First-principles data

When BeF2 (space group C2/m) is calculated with r2SCAN+rVV10, the magnetic moment per formula unit is 0.00 μB.
When CrAlSc3N5 (space group Cm) is calculated with DFT-r2SCAN, the magnetic moment per formula unit is 0.05 μB.
When Nb2TaB4 (space group Immm) is calculated with DFT-PBEsol, the magnetic moment per formula unit is 0.00 μB.
We ran r2SCAN+rVV10 on Sn3Sb2Te3 (space group R3m) and found that its magnetic moment per formula unit is 0.00 μB.
We ran r2SCAN+rVV10 on Ga2Cu2Te3Se (space group C2) and found that its magnetic moment per formula unit is 0.00 μB.
We ran r2SCAN+rVV10 on HfSe (space group P-6m2) and found that its magnetic moment per formula unit is 0.00 μB.
We ran rMS-RPBEl on VAu6Zn (space group P4/mmm) and found that its magnetic moment per formula unit is 0.00 μB.
We ran GAM on FeCo6Ni2 (space group Immm) (remark: another spin order may be lower) and found that its magnetic moment per formula unit is 14.84 μB.
We ran WC on cubic perovskite FeSrO3 and found that its magnetic moment per formula unit is 3.52 μB.
We ran DFT (LDA) on NiPt2Fe9 (space group P4/mmm) (remark: another spin order may be lower) and found that its magnetic moment per formula unit is 25.26 μB.
When Ru2YSi2 (space group I4/mmm) is calculated with DFT-r2SCAN, the magnetic moment per formula unit is 0.00 μB.
We ran DFT-r2SCAN on MnZr5 (space group Cmmm) and found that its magnetic moment per formula unit is 0.00 μB.
When ZnBeS2 (space group I-42d) is calculated with DFT-r2SCAN, the magnetic moment per formula unit is 0.00 μB.
We ran DFT-PBE on Li4TeO5 (space group P-1) and found that its magnetic moment per formula unit is 0.00 μB.
When Co6PtPd (space group P4/mmm) is calculated with DFT-PBEsol, the magnetic moment per formula unit is 11.06 μB.
When CrS2 (space group Pnnm) is calculated with DFT-PBE, the magnetic moment per formula unit is 2.00 μB.
When Li5La2Y (space group P4/mmm) is calculated with DFT-r2SCAN, the magnetic moment per formula unit is 1.70 μB.
When Bi2Pd5 (space group C2/m) is calculated with DFT-r2SCAN, the magnetic moment per formula unit is 0.00 μB.
We ran r2SCAN+U on CoCaO2 (space group I-42d) and found that its magnetic moment per formula unit is 0.00 μB.
When La2Mn2SnO9 (space group C2/m) is calculated with PBE+U (remark: another spin order may be lower), the magnetic moment per formula unit is 6.01 μB.
When XeF9B (space group P4/n) is calculated with r2SCAN+D4, the magnetic moment per formula unit is 0.00 μB.
When Al5Ti2Si (space group I-4m2) is calculated with DFT-r2SCAN, the magnetic moment per formula unit is 0.00 μB.
We ran r2SCAN+rVV10 on In2AlSb3 (space group I-4m2) and found that its magnetic moment per formula unit is 0.00 μB.
We ran DFT-PBE on CaB2O4 (space group Ama2) and found that its magnetic moment per formula unit is 0.00 μB.
We ran DFT-r2SCAN on LiSc3O4 (space group I4/mmm) and found that its magnetic moment per formula unit is 0.00 μB.
When thiogallate-type Al2CdSe4 is calculated with r2SCAN+rVV10, the magnetic moment per formula unit is 0.00 μB.
We ran DFT-r2SCAN on Th3Nd2O9 (space group I-4m2) (remark: 4f moments left out) and found that its magnetic moment per formula unit is 0.00 μB.
When LiNdSe2O8 (space group P-1) is calculated with DFT-r2SCAN (remark: 4f moments left out), the magnetic moment per formula unit is 0.00 μB.
When Ti2WSi2 (space group P4/mbm) is calculated with DFT-PBEsol, the magnetic moment per formula unit is 0.00 μB.
When TiO(SO4) (space group C2/c) is calculated with r2SCAN+D4, the magnetic moment per formula unit is 0.00 μB.
We ran DFT-r2SCAN on AlZn4PS4 (space group I-4) and found that its magnetic moment per formula unit is 0.00 μB.
We ran r2SCAN+rVV10 on Ru3P4 (space group P21/m) and found that its magnetic moment per formula unit is 0.00 μB.